Calculated properties

Compound, Space group, System, Functional, Result
CaZr2TeO8, Cmmm, T/K = 300, r²SCAN, frequency below which heat is carried in 100 nm grains (50%) 103 cm-1; frequency below which heat is carried in 100 nm grains (90%) 287 cm-1
CsErP2O7, P21/c, T/K = 300, r²SCAN, frequency below which heat is carried in 100 nm grains (90%) 365 cm-1
CuCd2GaTe4, I-42m, T/K = 300, r2SCAN+rVV10, frequency below which heat is carried in 100 nm grains (50%) 37 cm-1; frequency below which heat is carried in 100 nm grains (90%) 94 cm-1
SrGa2(P2O7)2, P-1, T/K = 300, r²SCAN, frequency below which heat is carried in 100 nm grains (50%) 98 cm-1; frequency below which heat is carried in 100 nm grains (90%) 264 cm-1
ordered BaAs0.5P0.5, Cm, T/K = 300, r2SCAN+rVV10, frequency below which heat is carried in 100 nm grains (50%) 50 cm-1; frequency below which heat is carried in 100 nm grains (90%) 106 cm-1
RhSbS4, C2/m, at 600 K, r2SCAN+rVV10, frequency below which heat is carried in 100 nm grains (50%) 91 cm-1; frequency below which heat is carried in 100 nm grains (90%) 157 cm-1
PtIn8O8, Fm-3m, at 300 K, r²SCAN, frequency below which heat is carried in 100 nm grains (50%) 62 cm-1; frequency below which heat is carried in 100 nm grains (90%) 140 cm-1
CaN, C2/m, T/K = 600, r²SCAN, frequency below which heat is carried in 100 nm grains (50%) 107 cm-1; frequency below which heat is carried in 100 nm grains (90%) 258 cm-1